Simulation summary

TaNi6Al (P63/mmc), Si interstitial (Si_i)
functional: r²SCAN
remark: with the framework broken
binding energy of an extra silicon atom to the host lattice: -2.77 eV